Simulation summary

r2SCAN predicts that FrCm(SeO4)2 (P-3) has an energy above hull of 0.0 meV/atom, a density of 5.11 g/cm³, a net moment of 0.00 μB per formula unit and a formation energy with spin-orbit coupling of -1.603 eV/atom.
r2SCAN predicts that ordered Mg0.5Cd0.5SiAs2 (I-4) has an energy above hull of 0.0 meV/atom, a cohesive energy of 3.26 eV/atom and a density of 4.32 g/cm³.